First-principles data

| Compound | Symmetry | Method | Result |
|---|---|---|---|
| YRhTeO6 | P-31c | r²SCAN | Frohlich constant for electrons 4.68; Eb (electron polaron) 286 meV; average ħω_LO 57 meV |
| BeCdSe2 | I-42d, tetragonal | HSE06 | calculated min. direct gap 2.800 eV |